Computed values

Crystal, Symmetry, Theory, Remark, Result
CeRaS3, "Pnma, orthorhombic", r²SCAN+rVV10, -, net magnetic moment 0.00 μB/formula unit
PbAgPr, "P63mc, hexagonal", PBEsol+SOC, not the ground state, total magnetic moment 2.10 μB per formula unit
Ag7ZnGa7TcTe4S12, P1, r²SCAN, -, magnetic moment 0.00 μB/formula unit
Al27AsP26, "F-43m, cubic", B3LYP, -, net moment per formula unit 0.00 μB
Ba2LuTaS6, P21/c, HSE06, -, magnetic moment per formula unit 0.00 μB
CuAgNi4, "Amm2, orthorhombic", HISS, another spin order may be lower, net moment 3.80 μB per formula unit
Sn2CdBeAs4, "I-42m, tetragonal", r²SCAN+rVV10, -, total magnetic moment 0.00 μB/formula unit
AgP8I, "Pm, monoclinic", r²SCAN, -, net magnetic moment per formula unit 0.00 μB
AlNa3As2, "Ibam, orthorhombic", r²SCAN, -, total magnetic moment per formula unit 0.00 μB
Sc16Ge15MoO56, C2/m, r²SCAN, the magnetic order is undecided, net magnetic moment 2.00 μB per formula unit
TiCuKS3, "Cmcm, orthorhombic", r²SCAN, -, total magnetic moment 0.00 μB/formula unit
Mn2CuAgAs2, "Pmm2, orthorhombic", GGA-PBEsol, -, net magnetic moment per formula unit 0.00 μB
L12 Pd3Pu, "Pm-3m, cubic", OFR2, not the ground state; doubtful: the cell isn't fully relaxed, magnetic moment per formula unit 0.00 μB
TiMnSe3, "R3m, rhombohedral", rev-vdW-DF2, not the ground state, net magnetic moment 4.60 μB/formula unit
CoPt2Ni8, C2/m, vdW-DF-cx, another spin order may be lower, magnetic moment 7.25 μB/formula unit
Sn3WS5, Pc, HSE06+D3, -, net magnetic moment 0.00 μB/formula unit
Cd4CsAs3, "P-43m, cubic", r²SCAN, -, total spin moment per formula unit 0.00 μB
Ta6FeRu5, Immm, r²SCAN, -, total spin moment per formula unit 0.00 μB
AuPt2Fe, "P4/mmm, tetragonal", rSCAN, not the ground state, net moment 4.26 μB/formula unit
SnNiNdH, "Pnma, orthorhombic", r²SCAN+rVV10, 4f moments left out; the magnetic order is undecided, magnetic moment per formula unit 0.15 μB
PtU2C2, "I4/mmm, tetragonal", r²SCAN, -, magnetic moment 3.24 μB per formula unit
Ba3Y2MoO9, Immm, r²SCAN, -, magnetic moment per formula unit 0.00 μB
Zr3As3Te, "I-43m, cubic", r²SCAN, -, magnetic moment per formula unit 0.00 μB
K2S, "P63/mmc, hexagonal", HSEsol, -, net moment per formula unit 0.00 μB
zinc-blende LiF, F-43m, r²SCAN+rVV10, -, magnetic moment 0.00 μB/formula unit
DyNaSe2, "R-3m, rhombohedral", r²SCAN, other calculations of this phase find no net moment, net moment 5.00 μB/formula unit
CrFe2ZnO6, "R3, rhombohedral", vdW-DF-cx, -, total spin moment 4.0 μB/formula unit
Ti3Ag2Al, P4/mmm, r²SCAN, another spin order may be lower, net moment 2.79 μB/formula unit
BiPu, "Fm-3m, cubic", LDA, not the ground state, total spin moment 5.05 μB/formula unit
Sn2CdBeP4, "I-4, tetragonal", r²SCAN+rVV10, -, total magnetic moment 0.00 μB per formula unit
RhThSb, "F-43m, cubic", r²SCAN, -, net moment per formula unit 0.00 μB
Nb2Hf2Mg3S8, "Cm, monoclinic", r²SCAN, -, total magnetic moment per formula unit 0.00 μB